Computed values

According to r²SCAN, CuNi6Mo2 (P4_2/mnm, #136) has a states at the Fermi level of 0.50 per eV per atom.

According to GGA-PBEsol, ordered Cs0.5Rb1.5K0.5Na0.5As (P3m1, #156) has a density of states within about 0.4 eV of the Fermi level of 0.601 states/eV per atom and an energy of mixing from Rb4KNaAs2 and Cs4KNaAs2 in the P-6m2 structure of 2.924 meV/atom.